First-principles data

compound; symmetry; method; result
Gd4CuHf2O12; P-1; DFT-r2SCAN; unit-cell volume (19 atoms) 248.0 Å³
GdTaO3; Amm2; DFT-r2SCAN; "unit-cell volume (40 atoms) 518.0 Å³; volume per atom 12.95 Å³"
Ca2CdO3; P-3m1; mBEEF; "unit cell volume 83.75 Å³; number of formula units Z 1; volume per atom 13.96 Å³"
Na2B12I12; P-1; r²SCAN+rVV10; cell volume V (52 atoms) 1423 Å³